AuPO4 (C2/c, #15) was studied in r2SCAN meta-GGA, where its Fröhlich electron–LO-phonon coupling constant α for the conduction band equals 2.59, its average LO phonon energy equals 87 meV, its high-frequency dielectric constant ε_∞ used in the polaron model equals 3.87 and its ε_static (polaron model input) equals 5.8.
Within r²SCAN+rVV10, Ruddlesden-Popper Ba4Zr3S10 (I4/mmm, #139) is found to have a Fröhlich electron–LO-phonon coupling constant α for the conduction band of 1.51, an electron Fröhlich polaron binding energy E_pol of 53.9 meV, a m_p* (large electron polaron) of 0.489 m0, a hole Fröhlich coupling constant α of 2.41 and a large-polaron binding energy E_p (holes) of 86.3 meV.
As2O5 (P41212) was studied in r2SCAN meta-GGA, where its Fröhlich electron–LO-phonon coupling constant α for the conduction band equals 1.62, its electron Fröhlich polaron binding energy E_pol equals 123.1 meV, its m_p* (large electron polaron) equals 0.538 m0 and its high-frequency dielectric constant ε_∞ used in the polaron model equals 3.37.
Within r2SCAN meta-GGA, BiGeAsO6 (P312, #149) is found to have a Fröhlich electron–LO-phonon coupling constant α for the conduction band of 1.84, an electron Fröhlich polaron binding energy E_pol of 111.2 meV, a m_p* (large electron polaron) of 0.610 m0, a hole Fröhlich coupling constant α of 2.16, a large-polaron binding energy E_p (holes) of 132.2 meV and an effective mass of the large hole polaron of 0.924 m0.
Within r2SCAN meta-GGA, Li2Zn3O4 (I-43m, #217) is found to have a Fröhlich electron–LO-phonon coupling constant α for the conduction band of 1.41, an electron Fröhlich polaron binding energy E_pol of 90.3 meV, a m_p* (large electron polaron) of 0.424 m0, a hole Fröhlich coupling constant α of 3.26, a large-polaron binding energy E_p (holes) of 215.6 meV and an effective mass of the large hole polaron of 4.161 m0.